DFT results

Calculations on MgZr6In (Pm-3) with DFT (r2SCAN) yield a states at the Fermi level of 0.43 per eV per atom.
With DFT (r2SCAN), we obtain for the (100) facet of Na4P4O8N4H4·2H2O (No. 15) (terminated by half a plane of Na2H2 over O) a tensile surface stress averaged over directions of 0.1 N/m.
Calculations on the Nb-Ru-Al compound Nb5Ru6Al (No. 71) with DFT (r2SCAN) yield an interband ε2 (3 eV) of 27 and an interband ε2 (5 eV) of 14.
With HSE06+D3, we obtain for C6H2Ga2Cl2O4 (P-1) a longest distance from Cl to its first shell of neighbours of 2.123 Å.
Calculations on the 99Ru Mössbauer parameters of Th-Mg-Ru-Tl compound Th2MgRuTl (No. 11) with DFT (r2SCAN) yield an isomer shift against Ru metal (Ru) of 0.23 mm/s, a quadrupole coupling (Ru) of -1.41 mm/s, a field gradient Vzz (Ru) of -18.2 ×10²¹ V/m² and a field gradient's asymmetry (Ru) of 0.32.
With r2SCAN with HSE06 band edges, we obtain for Lu on CdSe(10-10) (remark: this method failed a lab check: a barrier's change between two contacts on one III–V crystal; this method failed a lab check: a barrier's change between two nitrides or other such compounds on Si or Ge) an electron barrier of -0.46 eV and a hole barrier of 1.87 eV.
Calculations on the barium cadmium germanide BaCdGe (No. 194) with hybrid DFT (HSE06) yield a theoretical band gap of 0.0 eV.
With r2SCAN and r2SCAN+rVV10, we obtain for the silver magnesium indium telluride AgMg2InTe4 (No. 121) (remark: signs depend on the cell's orientation) an ions' part of the Pockels coefficient (r63) of -1.05 pm/V and an ions' part of the Pockels coefficient (r41) of -0.29 pm/V.
With DFT (r2SCAN), we obtain for GaMgNO (No. 29) a lattice thermal conductivity along a at 300 K by the Boltzmann equation in r2SCAN of 55.23 W/(m K), a lattice thermal conductivity along b at 300 K by the Boltzmann equation in r2SCAN of 41.50 W/(m K), a lattice thermal conductivity along c at 300 K by the Boltzmann equation in r2SCAN of 65.29 W/(m K), a free path beyond which half of the heat is carried at 300 K by the Boltzmann equation in r2SCAN of 179.2 nm, a mean lattice thermal conductivity with one isotope of each element at 300 K by the Boltzmann equation in r2SCAN of 57.26 W/(m K) and a share of the heat-carrying phonons' scattering that is by four-phonon collisions at 300 K by the Boltzmann equation in r2SCAN of 2.7 %.
Calculations on the Pt-Zn-In compound Pt2ZnIn (No. 139) with DFT (r2SCAN) yield a volume of 16 Å³ per atom.
With DFT (r2SCAN), we obtain for the titanium niobium aluminum carbide TiNb3Al2C2 (No. 156) a mean Bader charge (Ti) of 1.45 e, a mean Bader charge (Nb) of 1.05 e, a mean Bader charge (Al) of -0.41 e and a mean Bader charge (C) of -1.88 e.
With r2SCAN+rVV10 with HSE06 band edges, we obtain for Ti2O (0001) (P-3m1) on C (111) (Fd-3m) (remark: this method failed a lab check: a barrier's change between two metals on one substrate) an electron barrier of 4.17 eV and a hole barrier of 1.14 eV.
With DFT (r2SCAN), we obtain for the aluminum ruthenium oxide AlRuO4 (No. 113) an energy of formation of -2.0 eV per atom.
With r2SCAN+rVV10, against HSE06's band edges, we obtain for Ge on the Sb site (Ge_Sb) in FO2Sb (No. 14) a dopant acceptor level above the valence-band top of 1.67 eV and a defect's deepest level, from the nearer band edge of 1.63 eV.
Calculations on the lanthanum hafnium oxide La2HfO5 (No. 63) with DFT (r2SCAN) yield an energy above hull of 107 meV/atom, a cohesive energy of 7.24 eV/atom, a density of 6.34 g/cm³ and a formation energy with spin-orbit coupling of -3.689 eV/atom.
With DFT-LDA, we obtain for the (110) facet of Ru-Pt-Ni-Al compound RuPt2Ni2Al5 (No. 99) (d_slab = 8.5 Å) a density of states within about 0.2 eV of the Fermi level of 0.456 states/eV per atom.
Calculations on O on the Te site (O_Te) in lanthanum gallium telluride LaGaTe2 (No. 11) (2e Wyckoff site, (x, y, z) = (0.7, 0.25, 0.42)) with r2SCAN+rVV10 with HSE06 band edges (remark: further charges may be stable) yield a unpaired electrons (charge 0) of 0.00, a unpaired electrons (charge -2) of 0.00, a unpaired electrons (charge -3) of 1 and a unpaired electrons (charge -4) of 0.00.
With DFT (r2SCAN), we obtain for SrSnB2S6 (R-3) (at 300 K) a cubic forces at classical thermal displacements percent of harmonic of 18, a four phonon percent of heat carrying phonons scattering of 22 and a tunnelling percent of conductivity of 15.
Calculations on ordered BeSiAs0.5P1.5 (No. 5) with DFT (r2SCAN) (remark: signs depend on the cell's orientation) yield a second-harmonic coefficient (d16) of -17.0 pm/V, a second-harmonic coefficient (d14) of 14.8 pm/V, a second-harmonic coefficient (d23) of 14.7 pm/V and a second-harmonic coefficient (d22) of -0.79 pm/V.
Calculations on the Ta-Cu-Al compound TaCu2Al (No. 123) with DFT (PBEsol) yield a lowest optical phonon at the zone centre (negative if imaginary) of 133.8 cm⁻¹.
Calculations on the rubidium thallium titanium bromide RbTl2TiBr6 (No. 2) with r2SCAN+U+rVV10 yield an other spins edge below the valence band top of 0.94 eV and an other spins edge above the conduction band bottom of 0.65 eV.
With DFT (r2SCAN), we obtain for a random alloy of La3Ir0.375Ta0.625O7 (Cmcm) an energy of formation of -3.4 eV per atom.
Calculations on Ag2NiMnO4 (P2/m) with r2SCAN+U yield a highest phonon frequency of 667 cm-1, a highest longitudinal phonon frequency at gamma of 649 cm-1, a mean phonon frequency of 335 cm-1, a Debye temperature of the mean phonon frequency of 642 K, a widest phonon gap of 0 cm-1 and a zero point energy of 62.2 meV/atom.
Calculations on the magnesium iron oxide MgFe2O4 (No. 63) with r2SCAN+U yield a mean electron mass of 2.80 electron masses.